compound  symmetry  case  method  remark  result
Na2Bi(CO3)(PO4)  P21/m  -  r2SCAN meta-GGA  -  electron mass (along a) 0.40 m_e; electron mass (along b) 1.8 m_e
Ba2LaAg5S6  C2/m, #12  (010) surface plane, Ba2LaAg5S6 termination above Ba2LaAg5S6  r2SCAN meta-GGA  -  outer atoms move out from slab middle (Ba) -0.17 Å; outer atoms move out from slab middle (La) -0.24 Å
Ti5Os4Be  P4/mmm, #123  -  r2SCAN meta-GGA  -  plasma frequency 2.66 eV; rms Fermi velocity 5.07 ×10⁵ m/s; resistivity times mean free path 38.1 ×10⁻¹⁶ Ω m²; lowest plasma frequency 2.20 eV; highest plasma frequency 2.87 eV; resistivity times mean free path along best axis 34.9 ×10⁻¹⁶ Ω m²
Ca2GaAl2  C2/m, #12  neutral antisite Ga on the Al sublattice (9-fold site), 30-atom simulation cell  r²SCAN+SOC  -  density of states within about 0.4 eV of the Fermi level 0.412 states/eV per atom
DyCrO3  Pnma  temperature: 300, grain: 50  Boltzmann equation in r²SCAN+U  without scattering by spins  mean lattice thermal conductivity at 300 K by the Boltzmann equation in r2SCAN+U 9.77 W/(m K); lattice thermal conductivity in its worst direction at 300 K by the Boltzmann equation in r2SCAN+U 9.43 W/(m K); ratio of the best direction's lattice thermal conductivity to the worst's at 300 K by the Boltzmann equation in r2SCAN+U 1.09; mean lattice thermal conductivity in r2SCAN+U at 300 K in grains of 50 nm 4.2 W/(m K)
CdCl2-type nickel iodide  -  -  r²SCAN+U+rVV10  -  bulk over shear modulus 1.60; longitudinal sound speed 2.76 km/s; transverse sound speed 1.61 km/s; mean sound speed 1.79 km/s; Debye temperature 171 K; minimum lattice thermal conductivity 0.35 W/(m K)
CaAl2Se4  Cccm  bands: hse06, direction: fastest, kelvin: 300, field: 100, length: 50  ensemble Monte Carlo (on r²SCAN's valleys corrected by HSE06)  -  electron mobility along the field by Monte Carlo 98 cm²/(V s)
NaMnMoF6  P-31c  -  r²SCAN+U  -  energy above hull 19 meV/atom; density 3.84 g/cm³